Computed values

DFT (PBEsol) run on MoC in P63mc finished: cell volume V (8 atoms) = 93.62 Å³
SevenNet-0 (machine-learned potential) run on ZrMn6GaGe5 in P-6m2 finished: cell volume V (13 atoms) = 184.3 Å³
DFT (r2SCAN) run on Ti4Be2C5 in P-3m1 finished: cell volume V = 101.4 Å³, number of atoms in the cell = 11, volume per atom = 9.220 Å³
PET-OMat-S (machine-learned potential) run on Hf8Zr4AlGa3 in Fmm2 finished: cell volume V (64 atoms) = 1336 Å³
PET-OMat-S (machine-learned potential) run on K2CeCuAgS4 in Cm finished: cell volume V (18 atoms) = 436.8 Å³
DFT (r2SCAN) run on ScTiPt2 in Cmcm finished: cell volume V (Z = 4) = 275.8 Å³
DFT (PBEsol) run on Sc6Al2NO in Fm-3m finished: cell volume V = 660.3 Å³, number of atoms in the cell = 40
DFT (r2SCAN) run on CaY2Sb3 in Immm finished: cell volume V (Z = 2) = 368.6 Å³